Calculated properties

[r²SCAN+U] FeGa2TeO8 in Cmmm: density of states at the Fermi energy = 0.19 per eV per atom
[r²SCAN+U+rVV10] NiSb3O6 in Pbam: site magnetic moment (max.) = 1.70 μB, magnetic polarization J = 0.00 T, energy by which FM order is favored over the best competing order = -5 meV per magnetic atom